DFT results

| crystal | space group | functional | remark | result |
|---|---|---|---|---|
| monoclinic MgZnCd₄O₆ | #5 | DFT (PBEsol) | - | cell volume V (24 atoms) 351.7 Å³ |
| tetragonal LuCu₂O₄ | #88 | MACE-MPA-0 (machine-learned potential) | - | unit cell volume (Z = 4) 299.5 Å³ |
| orthorhombic FeCuSn | #63 | r2SCAN meta-GGA | - | unit cell volume 182.0 Å³; number of atoms in the cell 12 |
| NaMoS2 | F-43m | r2SCAN meta-GGA | - | cell volume V (64 atoms) 1077 Å³ |
| TiV3C2N2 | P-6m2 | r2SCAN meta-GGA | doubtful | unit cell volume 74.51 Å³; number of atoms in the cell 8 |
| trigonal LiMnSe₂ | #164 | r2SCAN meta-GGA | - | volume of the unit cell (Z = 1) 75.84 Å³ |
| monoclinic Gd₃RbTl₂S₆ | #12 | SevenNet-l3i5 (machine-learned potential) | - | cell volume (24 atoms) 662.2 Å³ |
| tetragonal Sr₂RuNbO₆ | #127 | DFT (PBEsol) | - | volume of the unit cell 248.2 Å³; number of atoms in the cell 20 |
| CrAgAl2 | P4mm | r2SCAN meta-GGA | - | cell volume 1238 Å³; number of formula units Z 20 |
| hexagonal ScIrNiGa | #186 | r2SCAN meta-GGA | - | cell volume V (Z = 2) 124.1 Å³ |
| tetragonal CdSO₄ | #141 | r2SCAN meta-GGA | - | unit-cell volume 290.4 Å³; number of formula units Z 4 |
| triclinic Co₂NiIr₂Al₅ | #2 | MACE-MPA-0 (machine-learned potential) | - | volume of the unit cell 253.3 Å³; number of formula units Z 2; volume per atom 12.67 Å³ |